| Compound | Symmetry | Method | Result |
|---|---|---|---|
| MgMn2O4 | I41/a, No. 88 | r²SCAN with spin–orbit coupling | magneto-crystalline anisotropy energy density K_MCA -2.30 MJ/m³; magnetic anisotropy energy (MAE) -0.54 meV per magnetic atom |
| Fe3TiO6 | P1 | r²SCAN+U | mass per unit volume 4.99 g/cm^3; decomposition energy ΔE_d (compound minus competing phases) 20 meV/atom |